r²SCAN gives MnNiAl₂ (P4/mmm, No. 123) a Mn-site V_zz of -1.01 ×10²¹ V/m², a η of the EFG at Mn of 0.00, a magnitude of C_Q(Mn) of 8.08 MHz, a highest ν_NQR(Mn) of 2.42 MHz, a Ni-site V_zz of 1.04 ×10²¹ V/m² and a η of the EFG at Ni of 0.00.
r²SCAN gives aluminate sodalite Ca₄Al₆O₁₂S a S-site V_zz of 0.00 ×10²¹ V/m².
r²SCAN gives Sc₂Ni₂Zn (C2/c, No. 15) a Sc-site V_zz of 2.00 ×10²¹ V/m², a η of the EFG at Sc of 0.43, a magnitude of C_Q(Sc) of 10.7 MHz, a highest ν_NQR(Sc) of 2.24 MHz, a Ni-site V_zz of 4.72 ×10²¹ V/m² and a η of the EFG at Ni of 0.35.
r²SCAN gives Rh₅Al (Cmmm, No. 65) an Al-site V_zz of -0.41 ×10²¹ V/m², a η of the EFG at Al of 0.27, a magnitude of C_Q(Al) of 1.44 MHz and a highest ν_NQR(Al) of 0.425 MHz.
r²SCAN gives Ti₃C (Immm, No. 71) a C-site V_zz of 0.36 ×10²¹ V/m² and a η of the EFG at C of 0.75.
r²SCAN gives Y₂CoZn (P4/mmm, No. 123) an Y-site V_zz of 0.26 ×10²¹ V/m², a η of the EFG at Y of 0.00, a Co-site V_zz of 0.43 ×10²¹ V/m², a η of the EFG at Co of 0.00, a magnitude of C_Q(Co) of 4.33 MHz and a highest ν_NQR(Co) of 0.927 MHz.
r²SCAN predicts that MgCu₂Zn (P4/mmm, No. 123) has a Mg-site V_zz of 0.00 ×10²¹ V/m², a Cu-site V_zz of -0.31 ×10²¹ V/m², a η of the EFG at Cu of 0.00, a magnitude of C_Q(Cu) of 1.63 MHz and a highest ν_NQR(Cu) of 0.817 MHz.
r²SCAN gives RbPdAlF₆ (Pnma, No. 62) a Rb-site V_zz of -1.42 ×10²¹ V/m², a η of the EFG at Rb of 0.08, a magnitude of C_Q(Rb) of 4.57 MHz, a highest ν_NQR(Rb) of 2.29 MHz, an Al-site V_zz of 1.16 ×10²¹ V/m² and a η of the EFG at Al of 0.18.
r²SCAN predicts that CuMgSnS₄ (Imma, No. 74) has a Cu-site V_zz of 0.81 ×10²¹ V/m², a η of the EFG at Cu of 0.93, a magnitude of C_Q(Cu) of 4.29 MHz, a highest ν_NQR(Cu) of 2.43 MHz, a Mg-site V_zz of -0.25 ×10²¹ V/m² and a η of the EFG at Mg of 0.82.
r2SCAN+rVV10 predicts that C₁₀H₂Ag₄O₈ (P2₁/c, No. 14) has a H-site V_zz of 2.70 ×10²¹ V/m², a η of the EFG at H of 0.08, a magnitude of C_Q(H) of 0.187 MHz and a highest ν_NQR(H) of 0.144 MHz.
r²SCAN gives Rb₂SnGe₃O₉ (P6₃/m, No. 176) a Ge-site V_zz of 8.63 ×10²¹ V/m², a η of the EFG at Ge of 0.87, a magnitude of C_Q(Ge) of 40.9 MHz and a highest ν_NQR(Ge) of 6.38 MHz.
r²SCAN gives LaIrSn (Pnma, No. 62) a La-site V_zz of 8.38 ×10²¹ V/m², a η of the EFG at La of 0.25, a magnitude of C_Q(La) of 41.7 MHz, a highest ν_NQR(La) of 8.89 MHz, a Sn-site V_zz of -8.54 ×10²¹ V/m² and a η of the EFG at Sn of 0.80.
r2SCAN+rVV10 predicts that CSO₃ClF₃ (P2₁/c, No. 14) has a C-site V_zz of -0.36 ×10²¹ V/m², a η of the EFG at C of 0.39, a S-site V_zz of -8.52 ×10²¹ V/m², a η of the EFG at S of 0.61, a magnitude of C_Q(S) of 14.3 MHz and a highest ν_NQR(S) of 7.58 MHz.
r2SCAN+rVV10 predicts that BaAg₂SiTe₂S₂ (C2, No. 5) has a Ba-site V_zz of -2.90 ×10²¹ V/m², a η of the EFG at Ba of 0.39, a magnitude of C_Q(Ba) of 16.5 MHz, a highest ν_NQR(Ba) of 8.47 MHz, a Si-site V_zz of -2.05 ×10²¹ V/m² and a η of the EFG at Si of 0.38.
r²SCAN predicts that AcCuO₃ (Pm3̄m, No. 221) has a Cu-site V_zz of 0.00 ×10²¹ V/m², an Ac-site V_zz of 0.00 ×10²¹ V/m², an O-site V_zz of 13.3 ×10²¹ V/m², a η of the EFG at O of 0.00, a magnitude of C_Q(O) of 8.24 MHz and a highest ν_NQR(O) of 2.47 MHz.
r2SCAN+rVV10 predicts that Y₈Sb₃AsTe₄ (R3̄m, No. 166) has a Sb-site V_zz of 1.25 ×10²¹ V/m², a η of the EFG at Sb of 0.71, a magnitude of C_Q(Sb) of 16.3 MHz, a highest ν_NQR(Sb) of 4.54 MHz, an As-site V_zz of 1.19 ×10²¹ V/m² and a η of the EFG at As of 0.00.
r²SCAN predicts that Rh₄AgZn₅ (P4/mmm, No. 123) has an Ag-site V_zz of -5.64 ×10²¹ V/m² and a η of the EFG at Ag of 0.00.
r²SCAN predicts that Zr2Fe3Sn (P63/mmc) has a Zr-site V_zz of -1.90 ×10²¹ V/m², a η of the EFG at Zr of 0.00, a magnitude of C_Q(Zr) of 8.08 MHz, a highest ν_NQR(Zr) of 2.42 MHz, a Fe-site V_zz of -4.29 ×10²¹ V/m² and a η of the EFG at Fe of 0.38.
r2SCAN+U gives CaNi₂TeO₆ (R3, No. 146) a Ca-site V_zz of 1.76 ×10²¹ V/m², a η of the EFG at Ca of 0.00, a magnitude of C_Q(Ca) of 1.74 MHz, a highest ν_NQR(Ca) of 0.373 MHz, a Te-site V_zz of 0.59 ×10²¹ V/m² and a η of the EFG at Te of 0.00.
r²SCAN gives Ac2ZnRhO6 (P21/c) an Ac-site V_zz of -22.1 ×10²¹ V/m² and a η of the EFG at Ac of 0.02.
r2SCAN+rVV10 predicts that Ba₈RhZn₂ (C2/m, No. 12) has a Rh-site V_zz of 1.54 ×10²¹ V/m², a η of the EFG at Rh of 0.56, a Zn-site V_zz of 3.71 ×10²¹ V/m², a η of the EFG at Zn of 0.53, a magnitude of C_Q(Zn) of 10.9 MHz and a highest ν_NQR(Zn) of 3.13 MHz.
r2SCAN+rVV10 predicts that BiCdO₂Cl (P2₁/m, No. 11) has a Bi-site V_zz of -52.4 ×10²¹ V/m², a η of the EFG at Bi of 0.31, a magnitude of C_Q(Bi) of 535 MHz, a highest ν_NQR(Bi) of 88.5 MHz, a Cd-site V_zz of 10.0 ×10²¹ V/m² and a η of the EFG at Cd of 0.23.
r2SCAN+U gives NaCrZr₂F₁₁ (C2/m, No. 12) a Na-site V_zz of 1.71 ×10²¹ V/m², a η of the EFG at Na of 0.35, a magnitude of C_Q(Na) of 4.30 MHz, a highest ν_NQR(Na) of 2.20 MHz, a Cr-site V_zz of 11.5 ×10²¹ V/m² and a η of the EFG at Cr of 0.06.
r²SCAN predicts that Cu₂AgAu₆ (C2/m, No. 12) has a Cu-site V_zz of 0.37 ×10²¹ V/m², a η of the EFG at Cu of 0.39, a magnitude of C_Q(Cu) of 1.97 MHz, a highest ν_NQR(Cu) of 1.01 MHz, an Ag-site V_zz of -3.60 ×10²¹ V/m² and a η of the EFG at Ag of 0.18.
r²SCAN gives MoCo₂ (Cmcm, No. 63) a Mo-site V_zz of 1.45 ×10²¹ V/m², a η of the EFG at Mo of 0.15, a magnitude of C_Q(Mo) of 0.773 MHz and a highest ν_NQR(Mo) of 0.231 MHz.
r²SCAN predicts that Sr₄ZnSn₈ (Pmm2, No. 25) has a Zn-site V_zz of -0.61 ×10²¹ V/m², a η of the EFG at Zn of 0.10, a magnitude of C_Q(Zn) of 1.80 MHz and a highest ν_NQR(Zn) of 0.539 MHz.
r2SCAN+U gives NiFe2(PO4)3 (R-3c) a P-site V_zz of 1.24 ×10²¹ V/m² and a η of the EFG at P of 0.11.
r2SCAN+U gives Mg₆NiO₈ (Fm3̄m, No. 225) a Mg-site V_zz of 0.80 ×10²¹ V/m², a η of the EFG at Mg of 0.38, a magnitude of C_Q(Mg) of 3.85 MHz, a highest ν_NQR(Mg) of 1.12 MHz and a Ni-site V_zz of 0.00 ×10²¹ V/m².
r²SCAN predicts that WMnCoIr (Pmmm) has a Mn-site V_zz of 2.91 ×10²¹ V/m², a η of the EFG at Mn of 0.53, a magnitude of C_Q(Mn) of 23.3 MHz and a highest ν_NQR(Mn) of 6.64 MHz.
r2SCAN+rVV10 gives RbAgHfTeSeS (P2₁/m, No. 11) a Hf-site V_zz of 8.98 ×10²¹ V/m², a η of the EFG at Hf of 0.97, a magnitude of C_Q(Hf) of 731 MHz, a highest ν_NQR(Hf) of 141 MHz, a Te-site V_zz of 22.3 ×10²¹ V/m² and a η of the EFG at Te of 0.09.
r2SCAN+rVV10 predicts that TlMnZrTe₃ (Cmcm, No. 63) has a Tl-site V_zz of 3.28 ×10²¹ V/m², a η of the EFG at Tl of 0.17, a Mn-site V_zz of -2.67 ×10²¹ V/m², a η of the EFG at Mn of 0.54, a magnitude of C_Q(Mn) of 21.3 MHz and a highest ν_NQR(Mn) of 6.09 MHz.
r²SCAN gives Pd8Al (I4/mmm) an Al-site V_zz of 0.02 ×10²¹ V/m².